{"compound": "Gd2SiO5", "space_group": "P21/c", "method": "r²SCAN", "remark": "without LO-TO splitting", "highest zone-center phonon frequency [cm⁻¹]": 1028}
{"compound": "Ag3PdF6", "space_group": "P21/c", "method": "r²SCAN", "remark": "without LO-TO splitting", "highest zone-center phonon frequency [cm⁻¹]": 504}
{"compound": "AgCuTl2S4", "space_group": "I-42m", "method": "PBEsol", "remark": "without LO-TO splitting", "highest zone-center phonon frequency [cm⁻¹]": 290}
{"compound": "NbZn", "space_group": "P4/mmm", "method": "HSE06", "remark": "without LO-TO splitting", "highest zone-center phonon frequency [cm⁻¹]": 248}